First-principles data

According to DFT (r2SCAN), ZnSc4N3 (space group P63/mmc) has a root mean square Fermi velocity of 3.33 10⁵ m/s, a plasma energy along the a direction of 3.51 eV, an unscreened plasma frequency along b of 3.51 eV and an intraband plasma frequency for c-axis polarisation of 1.30 eV.
At the DFT (r2SCAN) level, HfNi2Ta3 (space group Fmm2) shows a root mean square Fermi velocity of 2.69 10⁵ m/s, a plasma energy along the a direction of 3.69 eV, an unscreened plasma frequency along b of 3.62 eV and an intraband plasma frequency for c-axis polarisation of 3.22 eV.
According to DFT (r2SCAN), RuSc5 (space group C2/m) has a root mean square Fermi velocity of 1.99 10⁵ m/s, a plasma energy along the a direction of 1.73 eV, an unscreened plasma frequency along b of 2.16 eV and an intraband plasma frequency for c-axis polarisation of 1.90 eV.
At the DFT (r2SCAN) level, Al12Fe7 (space group P-1) shows a root mean square Fermi velocity of 1.88 10⁵ m/s, a plasma energy along the a direction of 1.33 eV, an unscreened plasma frequency along b of 1.92 eV and an intraband plasma frequency for c-axis polarisation of 1.38 eV.